{"compound": "Li2CeAs2", "space_group": "P-3m1", "method": "r2SCAN", "in-plane (ab) hole effective mass [m0]": 1.6, "hole effective mass along [001] [m0]": 1.5}
{"compound": "C6H4BrNO2Pb", "space_group": "C2/c, No. 15", "method": "r2SCAN+rVV10", "hole effective mass m_h* at 8° to the [101] axis [m0]": 3.2, "hole effective mass m_h* at 15° to the [10−1] axis [m0]": 3.5, "m*_h,b [m0]": 41}